Simulation summary

Calculations on Ba3OS2 [P-3m1] (+0.8% uniaxial strain along [1-100]) with MACE-MPA-0 (machine-learned potential) (remark: without LO-TO splitting) yield a highest optical phonon frequency at Γ of 295 1/cm.